First-principles data

DFT (PBE) gives MgScAlS4 in I-4, No. 82 a volume of 24 Å3/atom.